First-principles data

Compound & Symmetry & Case & Method & Remark & Result \\
\hline
Sc₄SbAsSe₂ & P2/m, No. 10 & - & DFT-r2SCAN & - & avg. Bader vol. (Sc) 11.6 Å³; avg. Bader vol. (Sb) 35.4 Å³; avg. Bader vol. (As) 30.9 Å³; avg. Bader vol. (Se) 30.5 Å³ \\
BeGe₂Sb₂ & C2/m, No. 12 & - & DFT-r2SCAN & - & bulk modulus 60 GPa \\
Ta3Rh & P4/mmm & - & DFT-r2SCAN & - & ħω_p 5.58 eV; Fermi-surface rms average of vF 5.26 ×10⁵ m/s; ρλ 8.97 ×10⁻¹⁶ Ω m²; lowest free-carrier plasma energy 4.67 eV; maximum Drude plasma frequency 5.98 eV; ρλ product along the best axis 7.89 ×10⁻¹⁶ Ω m² \\
Sc₂AsP & P4/mmm, No. 123 & - & DFT-r2SCAN & - & average Sc Bader charge 1.69 e; average As Bader charge -1.65 e; average P Bader charge -1.74 e \\
HfIrRhIn & I-4m2 & - & DFT-PBEsol & without LO-TO splitting & highest-frequency Γ mode without LO–TO splitting 185 1/cm \\
platinum nitride (PtN₂) & Pa3̄, No. 205 & calculated at 600 K & DFT-r2SCAN & - & median mean free path of heat-carrying phonons 230 nm; median speed of heat-carrying phonons 3.7 km/s; median τ of heat-carrying phonons 49 ps \\
lanthanum copper tin selenide (La₃CuSnSe₇) & P6₃, No. 173 & La_Sn defect, under the most favorable growth conditions for the defect & r²SCAN+rVV10 with HSE06 band edges & - & midgap formation energy 1.74 eV \\
potassium strontium phosphide (KSrP) & Pnma, No. 62 & - & r²SCAN+rVV10 & - & electric field gradient (EFG) Vzz at potassium nuclei -0.93 ×10²¹ V/m²; asymmetry parameter of the electric field gradient at K 0.71; size of the K NMR quadrupolar coupling CQ 1.35 MHz; highest ν_NQR(K) 0.730 MHz; electric field gradient (EFG) Vzz at strontium nuclei 3.58 ×10²¹ V/m²; asymmetry parameter of the electric field gradient at Sr 0.45 \\
La3ScIn12 & P4/mmm & - & DFT-r2SCAN & - & avg. Bader vol. (La) 23.7 Å³; avg. Bader vol. (Sc) 13.8 Å³; avg. Bader vol. (In) 27.6 Å³ \\
B₂Al₂PSb₂As & C2, No. 5 & - & DFT-PBEsol & without LO-TO splitting & highest-frequency Γ mode without LO–TO splitting 606 1/cm \\
epsilon-Bi₂O₃ & Pccn, No. 56 & mobile electrons & HSE06 + SOC & - & Seebeck coefficient (1e+18 cm⁻³ doping, 900 K) -609 uV/K; Seebeck coefficient (1e+19 cm⁻³ doping, 900 K) -412 uV/K; Seebeck coefficient (1e+20 cm⁻³ doping, 900 K) -226 uV/K; Seebeck coefficient (1e+21 cm⁻³ doping, 900 K) -90 uV/K \\
V-Rh-Pt compound VRh₄Pt & Cmmm, No. 65 & - & DFT-r2SCAN & - & partial DOS of V 3d states at EF per eV and V atom 0.59; partial DOS of Rh 4d states at EF per eV and Rh atom 0.72; partial DOS of Pt 5d states at EF per eV and Pt atom 0.39 \\
Sr₀.₂₅Ca₀.₇₅V₃O₇ & Pnma, No. 62 & substitutionally disordered alloy & DFT-HSE06 & - & calculated energy band gap 3.83 eV \\
TlAcTeO6 & P-31c & - & DFT-r2SCAN & - & hull distance 0.0 meV atom⁻¹; cohesive energy 4.61 eV atom⁻¹; crystal density 7.74 g cm⁻³; ΔEf with SOC -1.825 eV atom⁻¹ \\
Sc-Rh-Ga compound Sc₅Rh₆Ga & Immm, No. 71 & - & DFT-r2SCAN & - & dip position in the reflection spectrum 430 nm; R_min at the reflectivity dip 32 % \\
Al₄CON₂ & I4̄2m, No. 121 & - & DFT-r2SCAN & - & vibrational Helmholtz free energy at 50 K 94 meV atom⁻¹; vibrational Helmholtz free energy at 100 K 93 meV atom⁻¹; vibrational Helmholtz free energy at 200 K 90 meV atom⁻¹; vibrational Helmholtz free energy at 298 K 81 meV atom⁻¹; vibrational Helmholtz free energy at 600 K 25 meV atom⁻¹; vibrational Helmholtz free energy at 1000 K -102 meV atom⁻¹ \\
yttrium uranium zirconium nitride (Y₃UZr₂N₆) & C2/m, No. 12 & - & DFT-r2SCAN & - & net spin moment 0.00 μB per atom \\
Ir4CuPt3 & Fmm2 & - & PET-OMat-S (machine-learned potential) & - & volume 14.7 Å³/atom \\
Fe-Ir compound FeIr₇ & Fm3̄m, No. 225 & (110) slab, outermost layer 4 Ir, subsurface FeIr₃ & DFT-r2SCAN & - & work function Φ 4.77 eV \\
lead chloride (PbCl₄) & C2/c, No. 15 & - & r²SCAN+rVV10 & - & shear modulus 5.7 GPa; Young's modulus E 14.4 GPa; Poisson coefficient 0.25; crystal density 3.93 g cm⁻³; incompressibility K 9.8 GPa; universal anisotropy index (5G_V/GR + KV/KR − 6) 1.8 \\
Sc-Rh-Cu compound Sc₈RhCu₂ & C2/m, No. 12 & - & DFT-r2SCAN & - & bulk modulus 79 GPa \\
K₂Ni(CO₃)₂·4H₂O & P2₁/c, No. 14 & - & DFT-HSE06 & - & calculated minimum direct energy gap 6.24 eV \\
NiYSe & Amm2 & - & SevenNet-0 (machine-learned potential) & - & elastic-constant Debye temperature TD 273.9 K \\
Na₂PaSb₂Se₆ & C2/m, No. 12 & - & r²SCAN+rVV10 shifted to the HSE06 gap & - & refractive index at 589 nm normal to the ab plane 2.80; refractive index along the b axis at 589 nm 3.35; na(589 nm) 3.41 \\
calcium palladium antimonide (CaPd₉Sb₂) & P4/mmm, No. 123 & - & DFT-r2SCAN & - & absorption cross section per particle volume (C_abs/V) for a small sphere immersed in water, 400 to 700 nm 15 μm²/μm³; absorption cross section per particle volume (C_abs/V) for a small sphere immersed in water, 700 to 1350 nm 3.6 μm²/μm³ \\
Ca₄GeSe₅ & I4, No. 79 & - & DFT-HSE06 & doubtful & CBM effective mass 0.42 m0 \\
magnesium zinc telluride (MgZnTe₂) & R3m, No. 160 & - & r²SCAN + SOC & - & intrinsic Seebeck coefficient at 900 K with DOS scattering -923 uV/K \\
europium ruthenium iridium germanide (EuRuIrGe₂) & F222, No. 22 & - & DFT-HSE06 & - & calculated energy band gap 0.00 eV \\
ε-TiH2 & I4/mmm & - & DFT-r2SCAN & - & real part of the dielectric constant at a wavelength of 633 nm -3.0; ε″(633 nm) 18 \\
Cmc21 Zn2PN3(100) on Cmc21 Si2N2O(100), fit 2 & - & - & r²SCAN+rVV10 with HSE06 band edges & - & VBO (Zn₂PN₃ − Si₂N₂O) 1.18 eV; CBO (Zn₂PN₃ − Si₂N₂O) -1.26 eV \\
lanthanum zinc indium telluride (LaZnInTe₃) & Cmcm, No. 63 & - & r²SCAN+rVV10 & - & a-axis hole effective mass 0.34 m0; mh* (∥ b) 0.40 m0; c-axis hole mass mh,c 0.85 m0 \\
YBi₂O₄Cl & P4/mmm, No. 123 & calculated at 300 K & DFT-r2SCAN & - & median group speed of heat-carrying modes in the direction of poorest heat conduction 1.3 km/s; τ_median of heat carriers along the axis of smallest κ 25 ps \\